DFT results

According to DFT (r2SCAN), Sc2RhPt9 [P4/mmm] has a DOS at EF of 0.88 per eV per atom.

According to r²SCAN+rVV10, Tm5Sb3 [P63/mcm] has a DOS at EF of 0.67 per eV per atom.

According to r²SCAN+rVV10, CuNb2S6 [C2/m] has a DOS at EF of 0.40 per eV per atom.

According to DFT (r2SCAN), NbCrB3 [Cmcm] has a DOS at EF of 0.36 per eV per atom.

According to DFT (r2SCAN), Y4ScSe4 [I4/m] has a DOS at EF of 0.57 per eV per atom.

According to DFT (r2SCAN), MnIr5 [Amm2] has a DOS at EF of 0.96 per eV per atom.

At the DFT (r2SCAN) level, SrSnGe [P63/mmc] shows a DOS at EF of 0.13 per eV per atom.

At the DFT (r2SCAN) level, Sc9Al3O2 [P-3m1] shows a DOS at EF of 0.62 per eV per atom.

At the DFT (r2SCAN) level, La2Rh3IrSb4 [P-4m2] shows a DOS at EF of 0.57 per eV per atom.

According to DFT (r2SCAN), Co5GaAl2B2 [P4/mbm] has a DOS at EF of 0.15 per eV per atom.

At the DFT (r2SCAN) level, Ni2Rh9Ir [P4/mmm] shows a DOS at EF of 1.01 per eV per atom.

At the DFT (r2SCAN) level, Hf2Ti2C3 [C2/m] shows a DOS at EF of 0.34 per eV per atom.

According to DFT (r2SCAN), TiRhIr4 [Cmmm] has a DOS at EF of 0.87 per eV per atom.

According to DFT (r2SCAN), Mn2Pt4Zn3 [C2/m] has a DOS at EF of 0.28 per eV per atom.

According to DFT (r2SCAN), LaPdSi2 [Cmcm] has a DOS at EF of 0.37 per eV per atom.

According to r²SCAN+U+rVV10, Ag3Mn2Br8 [C2/m] has a DOS at EF of 0.48 per eV per atom.

At the DFT (r2SCAN) level, MgCo2Ga [P4/mmm] shows a DOS at EF of 0.49 per eV per atom.

At the DFT (r2SCAN) level, Ni8AlAs2 [Immm] shows a DOS at EF of 0.48 per eV per atom.

At the DFT (r2SCAN) level, TiCoCuGa [F-43m] shows a DOS at EF of 0.39 per eV per atom.

According to DFT (r2SCAN), rock-salt ScP has a DOS at EF of 0.10 per eV per atom.

At the DFT (r2SCAN) level, La4CoSn8 [Pmm2] shows a DOS at EF of 0.40 per eV per atom.

At the DFT (r2SCAN) level, LaScZrIr2 [I-4m2] shows a DOS at EF of 0.80 per eV per atom.

At the DFT (r2SCAN) level, SrFeZnGa2 [P4/mmm] shows a DOS at EF of 0.12 per eV per atom.

According to DFT (r2SCAN), MgTi5Ga3 [P63/mcm] has a DOS at EF of 0.74 per eV per atom.